DFT results

We ran DFT-r2SCAN on Ni (Fm-3m) and found that its unit cell volume is 42.00 Å³ and its number of atoms in the cell is 4.
When Pd3TeSe (R3, No. 146) is calculated with TM, the unit cell volume (hexagonal axes, 15 atoms) is 292.9 Å³ and the volume per atom is 19.53 Å³.
We ran DFT-r2SCAN on VNi4As2 (P42/mnm, No. 136) and found that its unit cell volume (14 atoms) is 178.2 Å³.
We ran DFT-r2SCAN on ordered In0.2Ga0.8P0.4As0.6 (Imm2, No. 44) and found that its unit cell volume (20 atoms) is 454.2 Å³.
We ran r2SCAN+D3(BJ) on AlClI2 (P1, No. 1) and found that its unit cell volume is 257.2 Å³ and its number of atoms in the cell is 8.
We ran MACE-MPA-0 (machine-learned potential) on Ti3Ni13 (P-6m2, No. 187) and found that its unit cell volume is 185.0 Å³ and its number of formula units Z is 1.
We ran MS2 on wolframite InTaO4 and found that its unit cell volume is 145.4 Å³ and its number of formula units Z is 2.
We ran DFT-r2SCAN on MgPd3PbSe2 (R-3m, No. 166) and found that its unit cell volume (hexagonal axes) is 425.7 Å³ and its number of formula units Z is 3.
When HgCrPuO6 (C2/c, No. 15) is calculated with r2SCAN+U, the unit cell volume (Z = 4) is 500.4 Å³.
When WRe6Pt (P-6m2, No. 187) is calculated with DFT-r2SCAN, the unit cell volume is 118.7 Å³, the number of atoms in the cell is 8 and the volume per atom is 14.84 Å³.
We ran DFT-HSE06 on MgGeO3 (R32, No. 155) and found that its unit cell volume (hexagonal axes, Z = 6) is 287.0 Å³ and its volume per atom is 9.566 Å³.
We ran r2SCAN+rVV10 on CaSnSe2 (R-3m, No. 166) and found that its unit cell volume (hexagonal axes, Z = 3) is 321.5 Å³.